Calculated properties

r2SCAN+U+rVV10 predicts that AmCr2F12 (No. 2) has a DOS effective mass m*_DOS (holes) of 5.3 m_e, a VB effective density of states at 300 K of 3e+20 cm⁻³, an energy separation to the next valence band of the same spin of 0.03 eV and an energy spacing ΔE between the α- and β-spin valence-band tops of 1.65 eV.
r2SCAN+rVV10 predicts that Ga2CdBr2Cl2 (No. 12) has a DOS effective mass m*_DOS (holes) of 4.4 m_e, a VB effective density of states at 300 K of 2.4e+20 cm⁻³ and a VB1–VB2 splitting of 0.13 eV.
r2SCAN+rVV10 gives ordered Ga0.5Al0.5F2 (No. 12) a DOS effective mass m*_DOS (holes) of 6.9 m_e, a VB effective density of states at 300 K of 4.5e+20 cm⁻³ and a VB1–VB2 splitting of 1.01 eV.
r2SCAN+U+rVV10 gives CrMnCl6 (No. 5) a DOS effective mass m*_DOS (holes) of 6.2 m_e, a VB effective density of states at 300 K of 3.9e+20 cm⁻³ and an energy separation to the next valence band of the same spin of 0.43 eV.
r2SCAN+rVV10 gives UTe2Cl2 (No. 12) a DOS effective mass m*_DOS (holes) of 3.4 m_e, a VB effective density of states at 300 K of 1.5e+20 cm⁻³ and an energy separation to the next valence band of the same spin of 0.20 eV.
r2SCAN+rVV10 gives GeO (germanium monoxide) (No. 31) a DOS effective mass m*_DOS (holes) of 0.85 m_e, a VB effective density of states at 300 K of 2e+19 cm⁻³ and a VB1–VB2 splitting of 2.72 eV.
r2SCAN+rVV10 predicts that AlPoCl (No. 58) has a DOS effective mass m*_DOS (holes) of 0.77 m_e, a VB effective density of states at 300 K of 1.7e+19 cm⁻³ and a VB1–VB2 splitting of 0.00 eV.
r2SCAN+rVV10 predicts that C2H2AgClN2S2 (No. 19) has a DOS effective mass m*_DOS (holes) of 3.8 m_e, a VB effective density of states at 300 K of 1.9e+20 cm⁻³ and a VB1–VB2 splitting of 0.00 eV.
r2SCAN+rVV10 predicts that ScSe2 (No. 2) has a DOS effective mass m*_DOS (holes) of 0.97 m_e, a VB effective density of states at 300 K of 2.4e+19 cm⁻³ and a VB1–VB2 splitting of 0.39 eV.
r2SCAN+rVV10 predicts that CaCl2F2 (No. 12) has a DOS effective mass m*_DOS (holes) of 12 m_e, a VB effective density of states at 300 K of 1.1e+21 cm⁻³ and a VB1–VB2 splitting of 0.50 eV.
r2SCAN+rVV10 predicts that TaVSe3 (C2/m) has a DOS effective mass m*_DOS (holes) of 4.2 m_e, a VB effective density of states at 300 K of 2.2e+20 cm⁻³ and an energy separation to the next valence band of the same spin of 0.08 eV.
r2SCAN+rVV10 gives C6H4Cl2N2NiS (No. 51) a DOS effective mass m*_DOS (holes) of 4.0 m_e, a VB effective density of states at 300 K of 2e+20 cm⁻³ and an energy separation to the next valence band of the same spin of 0.00 eV.